Calculated properties

Sr<sub>2</sub>GaSiP (P2<sub>1</sub>/m), point defect V<sub>Si</sub> | DD-RSH-CAM (remark: further charges may be stable) | E(2+/+) - E<sub>VBM</sub>: 0.37 eV | E<sub>CBM</sub> - E(2+/+): 0.05 eV | E(+/0) - E<sub>VBM</sub>: 0.41 eV | E<sub>CBM</sub> - E(+/0): 0.01 eV
indium antimonate (P2<sub>1</sub>/c), point defect O<sub>i</sub> | HSE06 hybrid DFT (remark: further charges may be stable) | E(+/0) - E<sub>VBM</sub>: 0.85 eV | E<sub>CBM</sub> - E(+/0): 1.89 eV